DFT results

Task: estimate the DD-RSH-CAM result for a Si$_\text{B}$ center in Sr$_{7}$Hf(BO$_{3}$)$_{6}$ in No. 148.
Answer: charge-state transition level (1+/1−) referenced to the VBM 6.18 eV and charge-state transition level (1+/1−) under the CBM 2.10 eV